1. Pb2TlBrF4 (P4/mmm, #123): r2SCAN shifted to the HSE06 gap real part of the refractive index at 589 nm with the electric field perpendicular to c 2.05, refractive index n in the crystallographic c direction at λ = 589 nm 1.99